First-principles data

When Na5SbO5 (C2/c) is calculated with r2SCAN, the hole mass (at 7° from the normal to the bc plane) is 4.8 m_e and the hole mass (at 7° from c) is 31 m_e.